LiTlTiF6 (P312)
functional: PET-OMat-S (machine-learned potential)
lowest Γ-point phonon frequency excluding acoustic modes (imaginary reported as negative): 44.94 cm-1

TiNi₉Ge₂ (P4/mmm)
functional: r²SCAN
imaginary dielectric function ε2 (interband only) at 0.5 eV: 39
imaginary dielectric function ε2 (interband only) at 0.75 eV: 59
imaginary dielectric function ε2 (interband only) at 1 eV: 57
imaginary dielectric function ε2 (interband only) at 1.25 eV: 61
imaginary dielectric function ε2 (interband only) at 1.5 eV: 60
imaginary dielectric function ε2 (interband only) at 2 eV: 26